Simulation summary

Formula	Space group	Theory	Result
Sc<sub>2</sub>Rh<sub>4</sub>GaSn	R-3m	r2SCAN	magnitude of the Ga quadrupole coupling constant 4.83 MHz; highest nuclear quadrupole resonance frequency of gallium 2.42 MHz; EFG tensor eigenvalue V<sub>zz</sub> for Sn 1.18 ×10²¹ V/m²; tin electric field gradient (EFG) asymmetry parameter 0.00
C<sub>9</sub>H<sub>10</sub>BF<sub>4</sub>NO<sub>2</sub>	P-1	r²SCAN+rVV10	magnitude of the N quadrupole coupling constant 1.20 MHz; highest nuclear quadrupole resonance frequency of nitrogen 1.04 MHz
CaZn<sub>2</sub>F<sub>6</sub>	C2/m	r2SCAN	magnitude of the Zn quadrupole coupling constant 6.82 MHz; highest nuclear quadrupole resonance frequency of zinc 1.81 MHz
TiTaNbMo	Imm2	r2SCAN	magnitude of the Ta quadrupole coupling constant 803 MHz; highest nuclear quadrupole resonance frequency of tantalum 169 MHz; EFG tensor eigenvalue V<sub>zz</sub> for Nb -4.71 ×10²¹ V/m²; niobium electric field gradient (EFG) asymmetry parameter 0.60; magnitude of the Nb quadrupole coupling constant 36.4 MHz; highest nuclear quadrupole resonance frequency of niobium 5.89 MHz
BaRuSn<sub>4</sub>	I4/mcm	r2SCAN	magnitude of the Ru quadrupole coupling constant 10.7 MHz; highest nuclear quadrupole resonance frequency of ruthenium 3.21 MHz; EFG tensor eigenvalue V<sub>zz</sub> for Sn 16.0 ×10²¹ V/m²; tin electric field gradient (EFG) asymmetry parameter 0.38
VNiRh2	P4/mmm	r2SCAN	magnitude of the Ni quadrupole coupling constant 5.47 MHz; highest nuclear quadrupole resonance frequency of nickel 2.73 MHz; EFG tensor eigenvalue V<sub>zz</sub> for Rh -4.23 ×10²¹ V/m²; rhodium electric field gradient (EFG) asymmetry parameter 0.95
C<sub>5</sub>H<sub>4</sub>INO	P2<sub>1</sub>/c	r²SCAN+rVV10	magnitude of the N quadrupole coupling constant 1.92 MHz; highest nuclear quadrupole resonance frequency of nitrogen 1.73 MHz; EFG tensor eigenvalue V<sub>zz</sub> for I 110 ×10²¹ V/m²; iodine electric field gradient (EFG) asymmetry parameter 0.07; magnitude of the I quadrupole coupling constant 1836 MHz; highest nuclear quadrupole resonance frequency of iodine 550 MHz
BiTiTaO<sub>6</sub>	P-31c	r2SCAN	magnitude of the Ti quadrupole coupling constant 3.02 MHz; highest nuclear quadrupole resonance frequency of titanium 0.647 MHz; EFG tensor eigenvalue V<sub>zz</sub> for Ta 7.83 ×10²¹ V/m²; tantalum electric field gradient (EFG) asymmetry parameter 0.00; magnitude of the Ta quadrupole coupling constant 600 MHz; highest nuclear quadrupole resonance frequency of tantalum 129 MHz